Zr6PdAl (Pm-3); PBEsol with the coupling to phonons; electronic specific heat coefficient γ: 34.45 mJ/(mol K²)
Mg2PCl (Pmc21); r2SCAN; magnetic moment: 0.00 μB per atom
γ′-NbCo3; r2SCAN; maximum local moment m_max: 0.85 μB; saturation magnetization: 0.44 T; absolute value of the spin polarization at EF: 91 % [observed: NbCo3 (C15, Fd-3m): saturation moment per atom = 0.128 μB]
LiSr2AgAs2 (P-6m2); HSE06; calculated minimum direct energy gap: 1.01 eV
Na2NbWO5N (Pc); r2SCAN+rVV10; frequency of the lowest-lying optical mode: 72 cm^-1; ω_max(Γ) with LO–TO splitting: 1102 cm^-1; total bandwidth of hyperbolic dispersion: 609 cm^-1; lowest polar transverse optical phonon frequency ωTO: 72 cm^-1
ZrCr4As2 (P42/mnm), double counting: fixed, kelvin: 600; PBEsol+DMFT at 600 K with a fixed double counting, paramagnetic; PM-state E_gap (DMFT): 0.0 eV; mass enhancement m*/m from DFT+DMFT: 2.9; γ per formula unit (DMFT): 74.2 mJ/(mol K²); largest long-lived local moment along one axis in paramagnetic DMFT: 1.5 μB; maximum DMFT instantaneous local moment √⟨m_z²⟩: 2.59 μB
double perovskite Ba2LuNbO6; a calculation of effective masses (r2SCAN on HSE06's structure, without spin-orbit coupling); hole effective mass in the lightest direction: 1.91 m_0; hole effective mass in the heaviest direction: 1.91 m_0; splitting between the top two valence bands at the VBM: 0.03 eV; minimum energy separation to the next conduction band for states near the CBM: 0.00 eV; minimum splitting between the top two valence bands near the VBM: 0.00 eV
InGaAl2N4 (P-42m); PBEsol; volume: 11.8 Å³/atom
PaXeF7 (P1); r2SCAN+D4; volumetric mass density: 5.26 g/cm³
Cu3Au-type TaIr3; LDA; mean density of states in a window of roughly ±0.2 eV centred on EF: 0.361 states/eV per atom; average band velocity magnitude at EF: 6.243 10⁵ m/s
CaCu4As2 (R-3m); r2SCAN+rVV10; magnetic moment: 0.00 μB per atom
KOs2O6 (Fd-3m); r2SCAN; maximum local moment m_max: 0.66 μB; saturation magnetization: 0.00 T; absolute value of the spin polarization at EF: 0.0 %; ferromagnetic stabilization energy relative to the lowest competing magnetic order: -57 meV per magnetic atom